Compound  Symmetry  Method  Result
La5Ni2Cu  I4/mcm  r2SCAN meta-GGA  unit cell volume (Z = 4) 842.2 Å³
CoNi₇SiGe₇  Cm  DFT (PBEsol)  conventional cell volume (32 atoms) 412.7 Å³
BaAgZn  P-6m2  r2SCAN meta-GGA  unit cell volume (3 atoms) 86.97 Å³
KO₃Br  R3m  DFT (PBE)  unit cell volume (hexagonal axes, Z = 3) 278.5 Å³
UV2Al20  Fd-3m  r2SCAN meta-GGA  conventional cell volume 2964 Å³; number of atoms in the cell 184; volume per atom 16.11 Å³
Zr₂InTe₃  P3̄m1  DFT (PBE)  unit-cell volume (Z = 1) 174.3 Å³
Sc2PSb  P4/mmm  DFT (PBEsol)  unit cell volume (4 atoms) 85.52 Å³; volume per atom 21.38 Å³
HgAlSbTe  R3m  DFT (PBEsol)  unit cell volume (hexagonal axes) 378.7 Å³; number of formula units Z 3; volume per atom 31.56 Å³
Hf2Ni3  Cmce  PET-OMat-S (machine-learned potential)  unit-cell volume 300.5 Å³; number of atoms in the cell 20
In₂Ga₂As₃Sb  Pm  PET-MAD-S 1.6 (machine-learned potential)  unit-cell volume 216.3 Å³; number of formula units Z 1; volume per atom 27.04 Å³
ZrNH  F4̄3m  B1WC  cell volume V 122.5 Å³; number of atoms in the cell 12
MgTi₂Ta  P4/mmm  r2SCAN meta-GGA  cell volume (Z = 1) 74.88 Å³
PbMg₂₄Zn₄Ni₃O₃₂  I4/mmm  r2SCAN+U  volume of the unit cell (Z = 2) 1238 Å³
CaLa₂SnN  P4/mmm  HISS  unit-cell volume (5 atoms) 127.8 Å³
TiMo₅  P2/m  r2SCAN meta-GGA  volume of the conventional unit cell 93.54 Å³; number of atoms in the cell 6
PbSi₅Ge₅C  Cm  DFT (PBEsol)  cell volume 496.0 Å³; number of atoms in the cell 24